First-principles data

Calculations on Mn7Ge (manganese germanide) in Fm-3m with TM (remark: another spin order may be lower) yield a magnetic moment of 24.04 μB/formula unit.

Calculations on CaLuRh2In2 in P21/m with r2SCAN yield a magnetic moment of 0.00 μB per formula unit.

Calculations on Ag3BCl6 in C2/m with r2SCAN yield a magnetic moment of 0.00 μB per formula unit.

Calculations on MnZn12 intermetallic in Im-3 with r²SCAN+rVV10 (remark: another spin order may be lower) yield a magnetic moment per formula unit of 3.41 μB.

With PBEsol, we obtain for Fe3CoPdNi intermetallic in Cm (remark: another spin order may be lower) a total spin moment of 10.40 μB per formula unit.

Calculations on MnO5Se2 in C2/c with HSE06 (remark: other calculations of this phase find no net moment) yield a magnetic moment per formula unit of 5.00 μB.

With r2SCAN, we obtain for CaTaN2 (calcium tantalum nitride) in R-3m a magnetic moment per formula unit of 0.00 μB.

With r2SCAN, we obtain for Sm4YbNi2B6 (samarium ytterbium nickel boride) in R-3m (remark: 4f moments left out; the magnetic order is undecided) a magnetic moment of 0.11 μB/formula unit.

With PBE, we obtain for GdCl3 in P63/m a net moment of 0.00 μB/formula unit.

With PBEsol, we obtain for B2 AlDy (remark: other calculations of this phase find no net moment) a net magnetisation per formula unit of 4.72 μ_B.

With rev-vdW-DF2, we obtain for Cl2Pt2Te in Imm2 a net magnetic moment of 0.00 μB per formula unit.

Calculations on CaOsF6 (calcium osmium fluoride) in R-3m with PBEsol+SOC (remark: another spin order may be lower) yield a net moment of 1.45 μB/formula unit.

With r2SCAN, we obtain for Li4N6Si2Sr3 in C2/m a magnetic moment of 0.00 μB/formula unit.

Calculations on Sr2GaNbO6 in I4/m with r2SCAN yield a total magnetic moment of 0.00 μB/formula unit.

With r²SCAN+U, we obtain for Ir2WO6 (iridium tungsten oxide) in P-31m a net moment per formula unit of 0.00 μB.

With LAK, we obtain for Nb3VO8 (niobium vanadium oxide) in Immm (remark: another spin order may be lower) a net moment per formula unit of 4.01 μB.

With r²SCAN+U+rVV10, we obtain for AlCa2LiMg12Ni4O20 in C2/m a magnetic moment of 0.00 μB per formula unit.

With PBE, we obtain for YMgSn in P4/nmm a total spin moment per formula unit of 0.00 μB.

With r2SCAN, we obtain for Fe3Ni5Pt8 intermetallic in Amm2 (remark: another spin order may be lower) a net magnetic moment of 16.85 μB per formula unit.

Calculations on LiSn3Te4 (lithium tin telluride) in I4/mmm with r²SCAN+rVV10 yield a total magnetic moment per formula unit of 0.00 μB.

With r2SCAN, we obtain for LiCaLuMg3N4 in P1 a magnetic moment of 0.00 μB/formula unit.

Calculations on Na2Mg3SnS6 in C2/m with HSE06 yield a total spin moment of 0.00 μB per formula unit.

Calculations on BiGaO6Te in P-31c with HSE06 yield a total magnetic moment per formula unit of 0.00 μB.

Calculations on LiCuSe2 (lithium copper selenide) in Pnnm with r²SCAN+rVV10 yield a total spin moment of 0.00 μB/formula unit.

With r²SCAN+rVV10, we obtain for SiI2 in P-3m1 a total magnetic moment per formula unit of 0.00 μB.

With r2SCAN, we obtain for ScTa3Fe7Ni intermetallic in P3m1 a magnetic moment of 14.70 μB per formula unit.

With r²SCAN+rVV10, we obtain for TiCoNi2Sb4 in P3m1 a total spin moment of 0.00 μB/formula unit.

Calculations on CaPtBi2 in P4/nmm with r²SCAN+rVV10 yield a net moment of 0.00 μB/formula unit.

With r2SCAN, we obtain for LiAlW2O8 (lithium aluminum tungsten oxide) in P-4m2 a magnetic moment of 0.00 μB/formula unit.

Calculations on 1T-platinum(IV) selenide in P-3m1 with r²SCAN+D4 yield a net magnetisation per formula unit of 0.00 μ_B.

With LDA, we obtain for Fe4CoNi in Pm (remark: another spin order may be lower) a magnetic moment per formula unit of 12.08 μB.

With HSE06, we obtain for AlPSi in P3m1 a net moment of 0.00 μB/formula unit.